compound & space group & case & method & remark & result \\
\hline
FeSi$_{3}$ & No. 11 & - & r²SCAN & - & C11 366 GPa; C12 94.8 GPa; C13 68.4 GPa; C22 312 GPa; C23 60.0 GPa; C33 285 GPa \\
SnMgAg$_{2}$S$_{4}$ & No. 111 & neutral $\mathrm{V_{Sn}}$ defect, Sn-rich conditions & r²SCAN & - & ΔM$_{tot}$ 0.0 μ_B \\
BaIrO3 & P63mc & (10-10) surface, 9.9 Å film & r²SCAN & - & work function Φ 2.9 eV \\
Al$_{4}$Sr$_{9}$Ba$_{3}$O$_{16}$F$_{4}$ & No. 89 & - & r²SCAN & - & root mean square atomic displacement (O, ∥ c, 298 K) 0.083 Å; O RMS displacement ⊥ c at 298 K 0.099 Å; root mean square atomic displacement (F, ∥ c, 298 K) 0.110 Å; F RMS displacement ⊥ c at 298 K 0.088 Å \\
BeNa$_{2}$SiO$_{4}$ & No. 14 & $\mathrm{V_{O}}$ defect, 4e Wyckoff site, (x, y, z) = (0.06, 0.24, 0.38) & HSE & further charges may be stable & (2+/1+) thermodynamic transition level above the valence band edge 2.94 eV; (2+/1+) thermodynamic transition level below the conduction band edge 3.59 eV; (1+/0) thermodynamic transition level above the valence band edge 3.01 eV; (1+/0) thermodynamic transition level below the conduction band edge 3.52 eV \\
Al$_{2}$ZnGeN$_{4}$ & No. 121 & $\mathrm{C_{N}}$ defect & r2SCAN with HSE06 band edges & - & number of unpaired spins in charge state +2 1; number of unpaired spins in charge state +1 2; number of unpaired spins in charge state 0 1; number of unpaired spins in charge state -1 0.00 \\
Fm-3m SrF2(110) on P42/mnm SnO2(100) & - & - & r2SCAN+rVV10 with HSE06 band edges & - & barrier height for holes going from SrF$_{2}$ to SnO$_{2}$ -1.77 eV; barrier height for electrons going from SnO$_{2}$ to SrF$_{2}$ 4.45 eV \\
ordered MoSe$_{0.5}$S$_{1.5}$ & No. 156 & - & r2SCAN+rVV10 and r2SCAN & - & position of the strongest Raman peak 296 cm-1; percent area of the most intense Raman band 34; Raman scattering efficiency S of the strongest mode 1800 ×10⁻⁹ per cm per sr; total Raman scattering efficiency 5200 ×10⁻⁹ per cm per sr; average electronic dielectric constant 12.11 \\
PuCa$_{3}$O$_{6}$ & No. 148 & - & r2SCAN+U & - & width of the fully spin-polarized energy window below the VBM 0.86 eV; width of the fully spin-polarized energy window above the CBM 0.68 eV \\
RuRb$_{3}$Cl$_{7}$ & No. 127 & - & r2SCAN+rVV10 & - & E$_{hull}$ 46 meV per atom; E$_{coh}$ per atom 3.33 eV atom⁻¹; D$_{calc}$ 3.17 g/cc \\
SnCdTl$_{2}$Cl$_{6}$ & No. 148 & - & r2SCAN+rVV10 & - & calculated minimum direct band gap with spin-orbit coupling 3.06 eV \\
PbTl$_{2}$SiTe$_{4}$ & No. 121 & - & r2SCAN+rVV10 & - & hole effective mass in the ab plane 1.0 mₑ; c-axis hole mass m$_{h}$,c 0.45 mₑ \\